DFT results

Calculations on ordered Ta0.25Nb1.75N (P3m1) with r²SCAN+SOC yield a unit cell volume (12 atoms) of 163.8 Å³.
With r²SCAN, we obtain for Cd2Pt (Cmcm) a unit cell volume (12 atoms) of 216.7 Å³ and a volume per atom of 18.06 Å³.
With SCAN, we obtain for tetragonal BiOCl a unit cell volume (Z = 2) of 113.7 Å³ and a volume per atom of 18.95 Å³.
Calculations on Si3Cl4F6 (P-1) with r²SCAN+rVV10 yield a unit cell volume of 1055 Å³ and a number of atoms in the cell of 52.
With MACE-MPA-0 (machine-learned potential), we obtain for ZrFe4Co (R3m) a unit cell volume (hexagonal axes, 18 atoms) of 241.4 Å³.
Calculations on ordered In0.4Ga0.6N (R3m) with r²SCAN yield a unit cell volume (hexagonal axes) of 392.3 Å³, a number of atoms in the cell of 30 and a volume per atom of 13.08 Å³.
Calculations on Mg3W4O16 (P-1) with r²SCAN+U yield a unit cell volume (Z = 2) of 544.6 Å³.
Calculations on Ru2PbBaO6 (Imm2) with PBE yield a unit cell volume (Z = 2) of 260.6 Å³ and a volume per atom of 13.03 Å³.
Calculations on V4Ba2Te3O18 (C2/c) with PBE+U yield a unit cell volume of 1742 Å³ and a number of atoms in the cell of 108.
Calculations on Au5Mo (P-62m) with PBEsol yield a unit cell volume (6 atoms) of 100.2 Å³.
Calculations on La4CSe3 (P2/c) with PBEsol yield a unit cell volume of 411.9 Å³ and a number of formula units Z of 2.
Calculations on CoCaTeO5 (C2/c) with r²SCAN yield a unit cell volume (32 atoms) of 415.4 Å³.
Calculations on LiIO3 (P63) with HSE06+D3 yield a unit cell volume (Z = 2) of 125.9 Å³.
Calculations on Ba2NdAlO5 (P21) with r²SCAN+rVV10 yield a unit cell volume of 296.5 Å³, a number of formula units Z of 2 and a volume per atom of 16.47 Å³.
With r²SCAN+D4, we obtain for CdRbCO3F (P-6m2) a unit cell volume of 101.8 Å³ and a number of formula units Z of 1.
Calculations on Cu2Pt5Si (Pbam) with r²SCAN yield a unit cell volume (16 atoms) of 223.5 Å³.